With r2SCAN, we obtain for hexagonal Sr2ZnInSn2 (space group No. 194) a density of 5.29 g/cc, a cohesive energy of 2.83 eV atom⁻¹ and a DOS at EF of 0.444 per eV per atom.
With HSE06, we obtain for monoclinic C16H15NO5 (space group No. 4) a theoretical bandgap energy of 4.2 eV.
Calculations on cubic BaLaPt4 (space group No. 216) with MACE-MPA-0 (machine-learned potential) yield a minimum optical phonon frequency ω_min at the Γ point (imaginary modes negative) of 77.37 1/cm.
With r2SCAN, we obtain for tetragonal Sr2Au4InGe3 (space group No. 115) a cell volume per atom of 22 Å³ per atom.